Computed values

Y5Ni2Au (I4/mcm, tetragonal); r2SCAN; unit cell volume 753.3 Å³; number of atoms in the cell 32; volume per atom 23.54 Å³
Na5CeO5 (C2/m, monoclinic); r2SCAN; cell volume 319.0 Å³; number of formula units Z 2; volume per atom 14.50 Å³
HgIn2PbCl4 (C2/m, monoclinic); r2SCAN; unit-cell volume 481.1 Å³; number of formula units Z 2
TlGeSe3 (P21/c, monoclinic); r2SCAN; cell volume (Z = 8) 1273 Å³; volume per atom 31.83 Å³